Q: What does r2SCAN+rVV10 with HSE06 band edges give for a missing Sn atom (v_Sn) in alpha-SnS (in the growth limit that most favours this defect) (remark: further charges may be stable)?
A: The formation energy with Fermi level in mid gap is 0.67 eV.